DFT results

compound & symmetry & system & theory & remark & result \\
\hline
tetragonal Cr₂Ni₉Sb & P4/mmm & - & r2SCAN+SOC & - & spin magnetization 0.42 T \\
Al2Te5 & C2/m & interstitial H, in the growth that favours it most & r2SCAN+rVV10 with HSE06 band edges & - & ΔEf(q = +1) with the Fermi energy at the VBM 0.95 eV; ΔEf(q = -1) with the Fermi energy at the VBM 1.91 eV \\
cesium bismuth bromide perovskite(101̄0) & - & top layer CsBr, then 2 Br, from the bulk band edges & r2SCAN+rVV10 & - & VBM depth below vacuum 5.98 eV \\
monoclinic Ba₃Ti₂VO₉ & C2/m & - & r2SCAN+U & - & paramagnetic Curie–Weiss temperature -39 K \\
orthorhombic C₆H₇N₃O₃ & P2₁2₁2₁ & V_N center, 4a position, fractional coordinates 0.19, 0.93, 0.87, equilibrated with the crystal's decomposition phases & r2SCAN+rVV10 with HSE06 band edges & Its formation energy is below zero at every Fermi level, so either the crystal takes up this defect in bulk, or a competing phase that would limit it isn't listed & ΔEf(q = +1) with the Fermi energy at the VBM -2.23 eV; ΔEf(q = 0) with the Fermi energy at the VBM -1.54 eV; ΔEf(q = -1) with the Fermi energy at the VBM 2.19 eV \\
hexagonal Mg₂Rh₁₂As₇ & P6̄ & - & DFT-r2SCAN & - & cell volume per atom 15.3 Å³/atom \\
Im-3m Ta(111) on R-3m BaNiF6(11-20) & - & - & r2SCAN+rVV10 & this method failed a lab check: work of separation & ideal work of separation (W_sep) 4.40 J/m² \\
tetragonal CaPdAuGe₂ & I4̄m2 & - & DFT-r2SCAN & - & calculated band-gap energy 0.00 eV \\